First-principles data

Task: estimate the DFT-r2SCAN result for orthorhombic Ag2 Cu1 Pd6 V3 (Cmmm).
Answer: unit cell volume 350.2 Å³ and number of atoms in the cell 24

Task: estimate the PET-OMat-S (machine-learned potential) result for tetragonal Hf2 N5 Ti2 V1 (I4mm).
Answer: unit cell volume (20 atoms) 209.1 Å³